* C18H15N3O4 (#2): r2SCAN+rVV10 nearest-neighbour C–H distance 1.08 Å, nearest-neighbour C–O distance 1.21 Å, nearest-neighbour N–N distance 1.29 Å, nearest-neighbour C–N distance 1.36 Å, nearest-neighbour C–C distance 1.38 Å
* amorphous Zn0.62In0.38Ox: r2SCAN+rVV10 (remark: a learned potential made the glass) average Born effective charge of In 3.16 e, average Born effective charge of O -2.11 e, average Born effective charge of Zn 2.11 e